LuCuAs2 in P4/nmm
functional: r²SCAN+rVV10
density of states within about 0.4 eV of the Fermi level: 0.223 states/eV per atom

trigonal ordered Sr$_{0.5}$Ca$_{0.5}$NiP in P$\bar{3}$m1
functional: r2SCAN meta-GGA
field gradient Vzz (Sr): -5.67 ×10²¹ V/m²
field gradient's asymmetry (Sr): 0.00
quadrupole coupling size (Sr): 41.8 MHz
highest NQR line (Sr): 6.97 MHz
field gradient Vzz (Ca): -1.36 ×10²¹ V/m²
field gradient's asymmetry (Ca): 0.00

orthorhombic PuLa$_3$O$_7$ in Cmcm
functional: r2SCAN meta-GGA
sizes of spin moments (with spin-orbit coupling, Pu): 2.57 μB

tetragonal SnPt$_2$Rh in P4/mmm, +1.2% uniaxial strain along [110]
functional: r²SCAN+SOC
volume: 15.9 Å³/atom

tetragonal Pd$_2$BaO$_4$ in I4$_1$/a
functional: r2SCAN meta-GGA
volume: 14.6 Å³/atom

monoclinic SnScCuS$_3$ in P2$_1$/m
functional: r2SCAN meta-GGA
mean Bader charge (Cu): 0.43 e
mean Bader charge (Sc): 1.84 e
mean Bader charge (Sn): 1.17 e
mean Bader charge (S): -1.15 e

orthorhombic Au$_3$Ag$_5$Ti$_6$ in Amm2
functional: DFT (PBEsol)
density: 10.24 g/cm³
mean distance to the nearest neighbour: 2.745 Å
lattice constant a: 4.696 Å
lattice constant b: 4.696 Å
lattice constant c: 20.84 Å
mean distance from Au to its 10 nearest neighbours: 2.810 Å

wolframite-type WZnO$_4$, $\mathrm{Li_{Zn}}$ center
functional: HSE06 hybrid DFT
transition level above valence band (+1/0): 0.13 eV
transition level below conduction band (+1/0): 4.25 eV
transition level above valence band (0/-1): 0.67 eV
transition level below conduction band (0/-1): 3.72 eV